Computed values

| formula | space group | functional | result |
|---|---|---|---|
| LiSCN | C2/m, #12 | r²SCAN+rVV10 | volume of the conventional unit cell 271.0 Å³; number of atoms in the cell 16 |
| VMnP₂ | Pmc2₁, #26 | DFT (r2SCAN) | volume of the conventional unit cell 111.1 Å³; number of formula units Z 2 |